Simulation summary

Task: estimate the DFT-r2SCAN result for Al4CrO5(OH)5 (space group Cm).
Answer: volume of the conventional unit cell 321.2 Å³ and number of atoms in the cell 40

Task: estimate the rev-vdW-DF2 result for HfSn3S7Te (space group P3m1).
Answer: unit-cell volume (Z = 1) 286.3 Å³ and volume per atom 23.86 Å³

Q: What does DFT-r2SCAN give for PdNi4 (space group C2/m)?
A: The cell volume V is 115.5 Å³ and the number of atoms in the cell is 10.

Task: estimate the PET-MAD-S 1.6 (machine-learned potential) result for AlBNAs (space group R3m).
Answer: volume of the conventional unit cell (hexagonal axes) 307.9 Å³ and number of atoms in the cell 24

Q: What does HISS+SOC give for BaCa2Mg (space group P4/mmm)?
A: The volume of the conventional unit cell is 174.7 Å³ and the number of formula units Z is 1.

Q: What does RPBE give for Re2P (space group Pnma)?
A: The volume of the conventional unit cell (12 atoms) is 168.1 Å³ and the volume per atom is 14.01 Å³.

Task: estimate the EAM (force field) result for Ti6Mo2CuNi3 (space group I4mm).
Answer: volume of the unit cell (Z = 2) 363.5 Å³

Task: estimate the DFT-r2SCAN result for BaTiO3 (space group Pnma).
Answer: volume of the unit cell 259.6 Å³ and number of atoms in the cell 20

Task: estimate the DFT-r2SCAN result for CaMg2Al20 (space group P4/nmm).
Answer: unit cell volume (Z = 2) 795.8 Å³

Q: What does DFT-PBEsol give for TaCoAl10 (space group R-3)?
A: The volume of the conventional unit cell (hexagonal axes) is 545.6 Å³, the number of formula units Z is 3 and the volume per atom is 15.16 Å³.

Q: What does DFT-PBEsol give for orthorhombic TiNiSi (space group Pnma)?
A: The unit-cell volume (Z = 4) is 153.6 Å³.

Task: estimate the r²SCAN+rVV10 result for ordered Cs0.5Na0.5MnP (space group P4mm).
Answer: unit cell volume (6 atoms) 144.7 Å³